Computed values

| crystal | space group | theory | result |
|---|---|---|---|
| Cd2SSe | P4/mmm | DFT-LDA | cell volume V (4 atoms) 81.68 Å³ |
| TaNbC | P21/m | DFT (PBEsol) | cell volume (6 atoms) 82.32 Å³ |
| TiSiOF6 | P-1 | r2SCAN+rVV10 | conventional cell volume (Z = 8) 1042 Å³ |
| Ga4Al2P3As3 | P1 | GFN1-xTB (tight binding) | volume of the conventional unit cell 270.6 Å³; number of formula units Z 1 |
| NbTaCuSb3 | I212121 | DFT (PBEsol) | unit cell volume (24 atoms) 463.3 Å³; volume per atom 19.30 Å³ |
| Ge2BiSbTe5 | Cm | SevenNet-l3i5 (machine-learned potential) | volume of the conventional unit cell (Z = 2) 594.1 Å³ |
| Ag4Lu | I4/m | r2SCAN meta-GGA | cell volume 186.1 Å³; number of formula units Z 2 |
| Li2ClF | P4/mmm | DFT (PBEsol) | unit-cell volume (Z = 1) 50.81 Å³ |
| 4H-Cu | - | CHGNet 0.3.0 (machine-learned potential) | unit-cell volume 47.31 Å³; number of atoms in the cell 4; volume per atom 11.83 Å³ |
| InSc3 | Pmmn | r2SCAN meta-GGA | unit cell volume (Z = 2) 185.6 Å³; volume per atom 23.20 Å³ |
| CaV2B6 | Immm | r2SCAN meta-GGA | unit-cell volume (18 atoms) 173.7 Å³ |
| HfYNO2 | I212121 | r2SCAN+rVV10 | unit-cell volume 257.7 Å³; number of formula units Z 4 |